| crystal | space group | functional | result |
|---|---|---|---|
| Nb-Al compound NbAl | P-6m2 | PET-OMat-S (machine-learned potential) | cell volume V (Z = 1) 34.93 Å³ |
| CGe6Si5 | P3m1 | GFN1-xTB (tight binding) | unit cell volume 254.1 Å³; number of atoms in the cell 12; volume per atom 21.18 Å³ |
| KPtAs | P63/mmc | r²SCAN | unit-cell volume (Z = 2) 155.9 Å³ |
| CaZn2Ge2 (calcium zinc germanide) | C2/m | r²SCAN | volume of the unit cell 191.2 Å³; number of atoms in the cell 10 |